[DFT (LDA)] tetragonal VPd6In [P4/mmm, #123]: net magnetic moment = 0.25 μB/formula unit